compound & space group & method & result \\
\hline
Sc2Ni6B & Fm-3m & DFT-PBE & crystal density 6.89 g/cm3; formation energy with respect to competing phases -21 meV/atom; cohesive energy E_c 5.30 eV per atom; DOS at the Fermi level 1.11 per eV per atom \\
Pd3Tl & Pm-3m & DFT-PBE & crystal density 12.75 g/cm3; formation energy with respect to competing phases 31 meV/atom; cohesive energy E_c 3.46 eV per atom; DOS at the Fermi level 0.99 per eV per atom \\
CaFe5O8 & I-4m2 & r2SCAN+U & crystal density 4.57 g/cm3; formation energy with respect to competing phases 63 meV/atom \\
MAB phase Mo2AlB2 & Cmmm & r2SCAN+rVV10 & crystal density 7.26 g/cm3; formation energy with respect to competing phases 24 meV/atom; cohesive energy E_c 6.15 eV per atom; DOS at the Fermi level 0.37 per eV per atom \\
Mg2MnAs2 & Ibam & DFT-r2SCAN & crystal density 4.29 g/cm3; formation energy with respect to competing phases 17 meV/atom; cohesive energy E_c 3.12 eV per atom \\
Na3Cu3P2 & R-3m & r2SCAN+rVV10 & crystal density 3.71 g/cm3; formation energy with respect to competing phases -8 meV/atom; cohesive energy E_c 3.24 eV per atom \\
SrMg2P2 & I4/mmm & DFT-r2SCAN & crystal density 2.90 g/cm3; formation energy with respect to competing phases 143 meV/atom; cohesive energy E_c 3.41 eV per atom \\
H4P3O3Cl7 & P1 & r2SCAN+rVV10 & crystal density 1.93 g/cm3; formation energy with respect to competing phases 103 meV/atom; cohesive energy E_c 3.19 eV per atom \\